When NaAcTi2O6 (space group Imm2) is calculated with r2SCAN meta-GGA, the electric field gradient Vzz at Na is -0.33 ×10²¹ V/m², the electric field gradient asymmetry η at the sodium nucleus is 0.34, the size of the Na NMR quadrupolar coupling CQ is 0.824 MHz, the frequency of the uppermost Na NQR line is 0.420 MHz, the electric field gradient Vzz at Ac is -2.64 ×10²¹ V/m² and the electric field gradient asymmetry η at the actinium nucleus is 0.60.
We ran r2SCAN+rVV10 on C5H6AgClN2O4 (space group No. 2) and found that its electric field gradient Vzz at Cl is 0.60 ×10²¹ V/m², its electric field gradient asymmetry η at the chlorine nucleus is 0.72, its size of the Cl NMR quadrupolar coupling CQ is 1.18 MHz and its frequency of the uppermost Cl NQR line is 0.640 MHz.
When TlBiSiS4 (space group No. 14) is calculated with r2SCAN+rVV10, the electric field gradient Vzz at Si is 1.38 ×10²¹ V/m² and the electric field gradient asymmetry η at the silicon nucleus is 0.62.
We ran r2SCAN meta-GGA on Y2Mn2Ge2C (space group No. 12) and found that its electric field gradient Vzz at Ge is 10.6 ×10²¹ V/m², its electric field gradient asymmetry η at the germanium nucleus is 0.12, its size of the Ge NMR quadrupolar coupling CQ is 50.4 MHz, its frequency of the uppermost Ge NQR line is 8.39 MHz, its electric field gradient Vzz at C is -1.97 ×10²¹ V/m² and its electric field gradient asymmetry η at the carbon nucleus is 0.11.
We ran r2SCAN+rVV10 on TlAgHgCl5 (space group No. 15) and found that its electric field gradient Vzz at Tl is -7.29 ×10²¹ V/m² and its electric field gradient asymmetry η at the thallium nucleus is 0.76.
We ran r2SCAN+rVV10 on Tl2PbMgBr6 (space group P21/c) and found that its electric field gradient Vzz at Tl is -4.39 ×10²¹ V/m², its electric field gradient asymmetry η at the thallium nucleus is 0.30, its electric field gradient Vzz at Pb is 3.29 ×10²¹ V/m², its electric field gradient asymmetry η at the lead nucleus is 0.96, its electric field gradient Vzz at Mg is 0.146 ×10²¹ V/m² and its electric field gradient asymmetry η at the magnesium nucleus is 0.81.
We ran r2SCAN meta-GGA on SrAgP (space group No. 187) and found that its electric field gradient Vzz at Sr is -2.03 ×10²¹ V/m², its electric field gradient asymmetry η at the strontium nucleus is 0.00, its size of the Sr NMR quadrupolar coupling CQ is 14.9 MHz, its frequency of the uppermost Sr NQR line is 2.49 MHz, its electric field gradient Vzz at Ag is 24.1 ×10²¹ V/m² and its electric field gradient asymmetry η at the silver nucleus is 0.00.
We ran r2SCAN meta-GGA on Ca4AuIn (space group No. 11) and found that its electric field gradient Vzz at In is -5.53 ×10²¹ V/m², its electric field gradient asymmetry η at the indium nucleus is 0.80, its size of the In NMR quadrupolar coupling CQ is 103 MHz and its frequency of the uppermost In NQR line is 16.3 MHz.